Computed values

Ca-Pt-Au compound Ca3Pt2Au (P4/mmm, no. 123) by hybrid DFT (HSE06) → volume of the unit cell (Z = 1) 133.4 Å³
K2RbBiI6 (Fm-3m) by SevenNet-0 (machine-learned potential) → cell volume 2190 Å³, number of atoms in the cell 40, volume per atom 54.74 Å³
francium cesium scandium chloride (Fr2CsScCl6) (P2_1/c, no. 14) by r²SCAN+rVV10 → unit cell volume (Z = 2) 719.6 Å³
ZrS2 (Fm-3m) by PET-OMat-S (machine-learned potential) → unit cell volume (Z = 4) 245.7 Å³, volume per atom 20.47 Å³
Bi2NiRhO8 (P2/m) by r²SCAN+U → conventional cell volume (12 atoms) 144.6 Å³
strontium calcium yttrium oxide (SrCaY4O8) (F-43m, no. 216) by MS1 → unit cell volume 920.9 Å³, number of formula units Z 4
PtGeTe (P213) by PET-OMat-S (machine-learned potential) → cell volume 254.5 Å³, number of atoms in the cell 12, volume per atom 21.20 Å³
zinc-blende gallium monophosphide (F-43m, no. 216) by AM05 → unit cell volume 163.8 Å³, number of atoms in the cell 8
SnPbSeTe (P4/mmm, no. 123) by SevenNet-l3i5 (machine-learned potential) → volume of the conventional unit cell (Z = 1) 127.0 Å³, volume per atom 31.75 Å³
lithium metaborate (LiBO2) (Cc, no. 9) by DFT (r2SCAN) → volume of the unit cell (Z = 12) 343.2 Å³
ruthenium aluminum silicide (Ru6Al5Si) (Cmmm, no. 65) by HSEsol → volume of the conventional unit cell 304.8 Å³, number of atoms in the cell 24
In3As2Sb (I-4m2) by PET-MAD-S 1.6 (machine-learned potential) → cell volume V 365.9 Å³, number of atoms in the cell 12
CdCN2 (R-3m) by BLYP → unit cell volume (hexagonal axes, Z = 3) 171.9 Å³
RuPtO4 (Cmmm) by DFT (PBEsol) → conventional cell volume 127.0 Å³, number of atoms in the cell 12
Sb4TeSe5 (Cm, no. 8) by BEEF-vdW → unit-cell volume 614.5 Å³, number of formula units Z 2
TiGeMoS4 (Pbcm, no. 57) by r²SCAN+rVV10 → unit cell volume (Z = 4) 506.0 Å³, volume per atom 18.07 Å³